Simulation summary

Task: estimate the r²SCAN result for berlinite (aluminium phosphate).
Answer: unit-cell volume (18 atoms) 232.8 Å³

Task: estimate the HSE result for Ag4Au5Mn (P2/m, monoclinic) (remark: not the ground state).
Answer: volume of the conventional unit cell (10 atoms) 175.1 Å³

Q: What does MACE-MPA-0 (machine-learned potential) give for B5PAs3Sb (R3m, rhombohedral)?
A: The volume of the unit cell (hexagonal axes, Z = 3) is 429.9 Å³ and the volume per atom is 14.33 Å³.

Q: What does r²SCAN give for alpha-BFO?
A: The conventional cell volume (hexagonal axes, 30 atoms) is 372.9 Å³.

Q: What does r²SCAN+rVV10 give for Ca2PdH4 (I4/mmm)?
A: The unit cell volume is 170.4 Å³, the number of atoms in the cell is 14 and the volume per atom is 12.17 Å³.

Task: estimate the r²SCAN result for LiIr3 (P63/mmc, hexagonal).
Answer: unit cell volume (8 atoms) 107.8 Å³ and volume per atom 13.48 Å³

Task: estimate the r²SCAN result for Ge3Si2C3 (Fmm2, orthorhombic).
Answer: volume of the unit cell 427.7 Å³ and number of formula units Z 4

Q: What does GGA-PBEsol give for Pb2CdS3 (Immm, orthorhombic)?
A: The unit cell volume is 283.2 Å³ and the number of atoms in the cell is 12.

Q: What does r²SCAN give for CrB-type niobium monoboride (Cmcm, orthorhombic)?
A: The unit cell volume is 91.34 Å³ and the number of formula units Z is 4.

Q: What does HSE give for Hf5Cr (Cmmm, orthorhombic)?
A: The conventional cell volume (Z = 2) is 249.6 Å³.

Q: What does r²SCAN give for BeHgGe2P4 (Fmm2, orthorhombic)?
A: The volume of the unit cell is 629.8 Å³ and the number of formula units Z is 4.

Task: estimate the r²SCAN+U result for Pt2CrO6 (P42/mnm, tetragonal).
Answer: unit cell volume 188.3 Å³ and number of atoms in the cell 18

Q: What does r²SCAN give for Sc23GeSe24S24 (P1, triclinic)?
A: The unit cell volume (Z = 2) is 3100 Å³.

Task: estimate the r²SCAN+rVV10 result for MgGeN2 (I-42d).
Answer: volume of the unit cell 186.4 Å³ and number of formula units Z 4

Q: What does GGA-PBEsol give for Np2Rh2Zn (P4/mbm, tetragonal)?
A: The unit-cell volume (Z = 2) is 186.8 Å³.

Q: What does r²SCAN give for LuOs2AlC (Cmcm, orthorhombic)?
A: The unit cell volume (20 atoms) is 308.8 Å³ and the volume per atom is 15.44 Å³.